DFT results

crystal & space group & system & measured & functional & result \\
\hline
Zr2IrPd & Amm2 & - & - & r2SCAN meta-GGA & E_form -0.84 eV atom⁻¹ \\
Mg3Si2 & P4/mbm & - & - & r2SCAN meta-GGA & EFG Vzz (Si) 1.18 ×10²¹ V/m²; silicon electric field gradient (EFG) asymmetry parameter 0.75 \\
beta-Ca2SiO4(010) slab & P2_1/c & half a layer of Ca2O2 termination above CaO2, Si, 2 O, Si, CaO2 and Ca2O2, from the bulk band edges & - & HSE06 hybrid DFT & conduction band minimum below the vacuum level -0.86 eV \\
CuMg2IrO6 & P21/c & - & - & r2SCAN meta-GGA & site magnetic moment (max.) 0.91 μB; magnetization 0.00 T; magnitude of the spin polarisation of the Fermi-level density of states 0.00 %; ferromagnetic stabilization energy relative to the lowest competing magnetic order -23 meV per magnetic atom \\
Fm-3m NaCl(100) on C2/c Ta2O5(110) & - & - & - & r2SCAN+rVV10 with HSE06 band edges & valence band offset (NaCl relative to Ta2O5) -0.760 eV; conduction band offset (NaCl relative to Ta2O5) 1.24 eV \\
Ca2Zn15Ga2 & R-3m & - & - & r2SCAN meta-GGA & atomic volume 16.0 A^3/atom \\
F-43m ZnS(100) on P63mc ZnO(11-20) & - & - & the interface of ZnS with ZnO: valence band offset = 1.7 eV (ZnS's edge is the higher, film, 298 K, UPS), conduction band offset = 2.15 eV (ZnS's edge is the higher, film, 298 K, derived from measured valence offset and band gaps, UPS plus band gaps) & r2SCAN+rVV10 with HSE06 band edges & valence band offset (ZnS relative to ZnO) 0.40 eV; conduction band offset (ZnS relative to ZnO) 1.28 eV \\
SrCuMg30O32 & P4/mmm & - & - & r2SCAN shifted to the HSE06 gap & n⊥c (λ = 589 nm) 1.67; nc(589 nm) 1.68 \\